First-principles data

HfZrO4 in Pc, Ti on Hf's site next to interstitial H, an ordered alloy by HSE → total magnetic moment in charge state +2 1 μ_B, total magnetic moment in charge state +1 0 μ_B, total magnetic moment in charge state 0 1 μ_B, total magnetic moment in charge state -2 1 μ_B, total magnetic moment in charge state -3 2 μ_B